Computed values

Formula & Space group & System & Theory & Remark & Result \\
\hline
Cs2HfI6 & Fm-3m & holes & HSE06+SOC & - & highest power factor over relaxation time (300 K) 19 ×10¹⁰ W/(m K² s); highest power factor over relaxation time (600 K) 47 ×10¹⁰ W/(m K² s); highest power factor over relaxation time (900 K) 60 ×10¹⁰ W/(m K² s) \\
Ru3Ir/zirconia gate stack & - & - & DFT-r2SCAN & a learned potential made the glass & work function of the parted electrode 4.56 eV; unrelaxed work of separation 2.10 J/m² \\
NaLi2BP2O8 & No. 2 & - & DFT-r2SCAN & - & elastic constant (C11) 124 GPa; elastic constant (C12) 45.6 GPa; elastic constant (C13) 46.7 GPa; elastic constant (C22) 109 GPa; elastic constant (C23) 36.8 GPa; elastic constant (C33) 141 GPa \\
Sc2Cr3O6(O2)3 & No. 1 & - & DFT-r2SCAN & - & density 4.14 g/cm³; cohesive energy 5.05 eV/atom \\
sulvanite Cu3NbTe4 & No. 215 & - & DFT-r2SCAN & - & lowest optical phonon at the zone centre (negative if imaginary) 66.15 cm⁻¹; mean lattice thermal conductivity at 300 K 5.024 W/(m K); mean lattice thermal conductivity at 300 K with a single isotope of each element 5.111 W/(m K) \\
La6Co2Pt & No. 162 & - & DFT (LDA) & - & volume 29.3 Å³/atom \\
C3H5N3O4S & No. 2 & - & DFT-HSE06 & - & theoretical least direct gap 6.10 eV; theoretical band gap with spin-orbit coupling 6.06 eV \\
NiSb2O6 & No. 136 & Ni 2p3/2 core level & DFT-HSE06 & - & binding energy from the valence band top 851.19 eV \\
SrPd2P4 & No. 139 & - & DFT-HSE06 & - & bulk modulus 99 GPa \\
ZnAl2GeN4 & No. 121 & temp. 600 K & DFT-r2SCAN & - & lattice thermal conductivity 33 W/(m K); isotopically pure lattice thermal conductivity 34 W/(m K); lattice thermal conductivity in 100 nm grains 16 W/(m K); lattice thermal diffusivity 9.7 mm²/s; isochoric heat capacity 3.37 MJ/(m³ K); heat capacity weighted anharmonic linewidth percent of frequency 1.0 \\
Chevrel-phase Mo3Te4 & - & temp. 600 K & DFT-r2SCAN & metallic, and in good metals electrons carry most of the heat; the lattice part leaves out scattering by electrons, so may be too high & lattice thermal conductivity within one 100 nm grain (a) 1.4 W/(m K); lattice thermal conductivity within one 100 nm grain (b) 1.4 W/(m K); lattice thermal conductivity within one 100 nm grain (c) 1.4 W/(m K) \\
Ti4Ta2C5 & No. 12 & - & DFT-r2SCAN & - & bulk modulus 231 GPa \\
Cs3Ca2PaO6 & C2/m & - & r²SCAN shifted to the HSE06 gap & - & onset of direct absorption at 1 per μm 4.67 eV; theoretical onset above band gap 0.45 eV; onset of direct absorption at 10 per μm 5.62 eV; direct absorption at 589 nm 0.00 per μm; efficiency of an ideal solar cell 0.5 μm thick by direct absorption 0.0 % \\
PtGe2O6 & No. 60 & - & DFT-HSE06 & - & theoretical band gap 3.22 eV \\
CsIBr2 & No. 166 & - & rev-vdW-DF2 & - & theoretical band gap 1.85 eV \\
Li2SiSe3 & No. 9 & same cell size and shape as Li2SiS3 & DFT-r2SCAN & - & lowest optical phonon at the zone centre (negative if imaginary) 51.90 cm⁻¹; mean electronic relative permittivity 5.134; long-wavelength refractive index (mean over directions) 2.266 \\